Simulation summary

α-Al2O3 (space group R-3c), W on Al's site / HSE / photoluminescence linewidth at 300 K for recombination of a valence-band hole with the defect in charge state 0: 0.77 eV
ordered Mg0.25Cd0.75O (space group P-43m, no. 215), oxygen interstitial / r²SCAN with HSE06 band edges / no-phonon line energy for hole trapping by the defect in charge state 0: 0.92 eV / Franck-Condon shift dFC for capture of a hole by a center of charge 0: 0.40 eV / classical nonradiative hole-trapping barrier (defect charge 0 before capture): 0.16 eV / luminescence band maximum for radiative capture of a hole by the defect with charge 0: 0.51 eV
hexagonal Mn3Sn (space group P63/mmc, no. 194), calculated at 300 K / r²SCAN / median phonon MFP for thermal transport: 11 nm / median vg of heat-carrying phonons: 2.2 km s⁻¹ / median heat-carrier lifetime: 5.9 ps
V6AuSb (space group Pm-3) / r²SCAN / electronic density of states at the Fermi level N(EF): 0.43 per eV per atom
CaAu2GaAl (space group P4/nmm, no. 129) / r²SCAN / interband ε2 at 0.5 eV: 101 / interband ε2 at 0.75 eV: 60 / interband ε2 at 1 eV: 34 / interband ε2 at 1.25 eV: 21 / interband ε2 at 1.5 eV: 15 / interband ε2 at 2 eV: 14
magnesium sulphide (MgS) (space group P3m1, no. 156) / HISS+SOC / calculated minimum direct band gap: 5.068 eV
PdIrTe4 (space group P2/m, no. 10) / r²SCAN+rVV10 / bare Drude plasma energy: 4.10 eV / lowest principal unscreened plasma frequency: 3.25 eV / lowest plasmon frequency: 18.94 eV / plasmonic quality factor −ε1/ε2 at 633 nm: 0.11 / solar absorptance of an opaque sample: 41 % / luminous transmittance of a 10 nm thick film: 22 %
Rb6TcF12 (space group P-1, no. 2) / r²SCAN / formation energy: -2.56 eV/atom